[PET-MAD-S 1.6 (machine-learned potential)] Zn5SeTe4 (I-4m2): unit cell volume = 546.4 Å³, number of formula units Z = 2